Simulation summary

Ba₃MoO₆ [R-3], n-type carriers by HSE06 + spin-orbit coupling => S (300 K, doping 1e+18 cm⁻³) -625 μV/K, S (300 K, doping 1e+19 cm⁻³) -427 μV/K, S (300 K, doping 1e+20 cm⁻³) -234 μV/K, S (300 K, doping 1e+21 cm⁻³) -67 μV/K
CaPdAu₆ [P4/mmm] by r2SCAN meta-GGA => ρλ product along the least favorable axis 13.7 ×10⁻¹⁶ Ω m²
Cs3LiMg2Cl8 [P-3m1] by r2SCAN+rVV10 => formation energy -2.3 eV/atom
Ag₃Mg₂RuO₆ [C2/m] by r2SCAN meta-GGA (remark: elastically unstable) => single-crystal elastic constant C11 210 GPa, single-crystal elastic constant C12 78.6 GPa, single-crystal elastic constant C13 64.0 GPa, single-crystal elastic constant C22 246 GPa, single-crystal elastic constant C23 100 GPa, single-crystal elastic constant C33 234 GPa
Sc₄Rh₂Pd₃ [P-3m1] by r2SCAN meta-GGA => bulk modulus K 133 GPa
YTi₂Rh₃ [P4/mmm] by r2SCAN meta-GGA => average partial charge on yttrium by Bader partitioning 1.50 e, average partial charge on titanium by Bader partitioning 1.50 e, average partial charge on rhodium by Bader partitioning -1.50 e
C₁₆H₁₈Br₂N₂Zn [P2₁/m] by r2SCAN+rVV10 => formation energy -0.1 eV/atom
PtZn₇ [Fm-3m] by HSE06 hybrid DFT => bulk modulus K 106 GPa
barium orthogermanate [Pna2₁] by r2SCAN meta-GGA => mean atomic volume 17 Å³ per atom
Hf₃Zn [Pm-3m] by r2SCAN meta-GGA => Re(ε) at 633 nm -8.2, ε2 at 633 nm 26
Ca₃PtP₂ [Pnma] by r2SCAN meta-GGA => mean atomic volume 23 Å³ per atom
HfMnFe₄ [F-43m] by r2SCAN meta-GGA => net spin moment 1.9 μB per atom
zircon-type calcium chromate, N incorporated on the O sublattice by r2SCAN with HSE06 band edges => number of unpaired spins in charge state +3 0.00, number of unpaired spins in charge state +2 1, number of unpaired spins in charge state +1 0.00, number of unpaired spins in charge state 0 1, number of unpaired spins in charge state -1 0.00
GdFeSc₃₀Te₁₆S₃₂ [Pmm2] by r2SCAN+rVV10 => density 3.86 g/cc, energy relative to competing phases 46 meV/atom, E_coh 5.30 eV/atom
Cu₂Mg₃(PO₄)₃ [C2/c] by r2SCAN+U => formation energy -2.5 eV/atom
Al₃BN₄ [Pmn2₁] by r2SCAN meta-GGA => mean atomic volume 9 Å³ per atom